First-principles data

With DFT (r2SCAN), we obtain for KBaAu2H6 in C2/c an average volume per atom of 15.5 Å3/atom. Calculations on tetragonal SrIr₂Sn₂ in I4/mmm, No. 139 with DFT (r2SCAN) yield a zz component of the Sr electric-field-gradient tensor in its principal axis system of -4.95 ×10²¹ V/m², a Sr quadrupolar asymmetry parameter ηQ of 0.00, a Sr quadrupolar coupling magnitude of 36.5 MHz, a highest zero-field quadrupole resonance frequency of the Sr nuclei of 6.08 MHz, a zz component of the Sn electric-field-gradient tensor in its principal axis system of 8.44 ×10²¹ V/m² and a Sn quadrupolar asymmetry parameter ηQ of 0.00. Calculations on orthorhombic Sc₂HfS₄ in Cmmm, No. 65 with DFT (r2SCAN) yield a closest Hf–S contact distance of 2.57 angstrom and a closest Sc–S contact distance of 2.57 angstrom. Calculations on Fr3AuS2 in R-3c with r2SCAN+rVV10 yield an electron effective mass for density of states calculations of 0.45 m0, a NC (300 K) of 7.5e+18 cm^-3, an energy of the next conduction band above the lowest one of 1.04 eV, a mh of 2.1 m0, a hole DOS effective mass of 3.0 m0 and a VB effective density of states at 300 K of 1.3e+20 cm^-3. Calculations on electrons in β-K2CO3 in C2/c with HSE06 + SOC yield an absolute Seebeck coefficient S(T = 300 K) at doping level N = 1e+18 cm⁻³ of -425 μV/K, an absolute Seebeck coefficient S(T = 300 K) at doping level N = 1e+19 cm⁻³ of -233 μV/K and an absolute Seebeck coefficient S(T = 300 K) at doping level N = 1e+20 cm⁻³ of -80 μV/K. Calculations on orthorhombic SrCaGa₄ in Imm2, No. 44 with DFT (r2SCAN) yield an average Bader volume per Sr atom of 19.2 Å³, an average Bader volume per Ca atom of 15.1 Å³ and an average Bader volume per Ga atom of 24.8 Å³. With r2SCAN+rVV10, we obtain for orthorhombic germanium diselenide (GeSe₂) in Ibam, No. 72 a mass per unit volume of 4.40 g/cc and a cohesive energy per atom of 3.42 eV atom⁻¹. Experiment gives GeSe2 (amorphous) a density of 4.22 g/cm³. Experiment gives GeSe2 (phase not stated) a cohesive energy of 3.14 eV per atom (heats of formation). Calculations on monoclinic NiPd₃Si₄ in P2₁/m, No. 11 with DFT (r2SCAN) (remark: without LO-TO splitting) yield a top zone-centre optical mode of 408 cm^-1. With DFT (r2SCAN), we obtain for Co₀.₇₇B₀.₂₃ metallic glass (remark: a learned potential made the glass) a mass density ρm of 8.304 g/cc, a mean coordination of 12.095, a mean bond length ⟨d⟩ of 2.383 angstrom and an energy of formation of 0.021 eV atom⁻¹. With DFT (r2SCAN), we obtain for orthorhombic Ca₃AlP₃ in Cmce, No. 64 a vibrational free energy at 50 K of 40 meV/atom, a vibrational free energy at 100 K of 38 meV/atom, a vibrational free energy at 200 K of 23 meV/atom, a vibrational free energy at 298 K of -1 meV/atom, a vibrational free energy at 600 K of -117 meV/atom and a vibrational free energy at 1000 K of -330 meV/atom. With r2SCAN+D3(BJ)-ATM, we obtain for YGe3 in Cmcm (+1% uniaxial strain along [010]) a D(E) averaged from about 0.2 eV below to about 0.2 eV above EF of 0.283 states/eV per atom, a strain energy per atom of 0.853 meV/atom and a σ (uniaxial, tension positive) of 1.311 GPa. Calculations on tetragonal Ba₂Sn₅Ge in I4mm, No. 107 with DFT (r2SCAN) yield a K0 of 34 GPa. Calculations on the silicon self-interstitial in orthorhombic Ba₃CaSi₂ in Ibam, No. 72 (Δμ at the growth limit of lowest defect ΔHf) with r2SCAN with HSE06 band edges (remark: further charges may be stable) yield a defect formation energy E^f for a mid-gap Fermi level of 1.28 eV. Calculations on tetragonal Pd₄As in P4̄2₁c, No. 114 with DFT (r2SCAN) yield a resistivity–mean free path product along the worst axis of 29.8 ×10⁻¹⁶ Ω m². With DFT (r2SCAN), we obtain for orthorhombic Ni₃Pd in Pmm2, No. 25 a shortest Ni–Ni distance of 2.50 angstrom and a closest Ni–Pd contact distance of 2.54 angstrom. Calculations on holes in orthorhombic SrCaMgSbP in Cmc2₁, No. 36 with HSE06 + SOC yield an absolute Seebeck coefficient S(T = 900 K) at doping level N = 1e+18 cm⁻³ of 648 μV/K, an absolute Seebeck coefficient S(T = 900 K) at doping level N = 1e+19 cm⁻³ of 451 μV/K, an absolute Seebeck coefficient S(T = 900 K) at doping level N = 1e+20 cm⁻³ of 259 μV/K and an absolute Seebeck coefficient S(T = 900 K) at doping level N = 1e+21 cm⁻³ of 104 μV/K.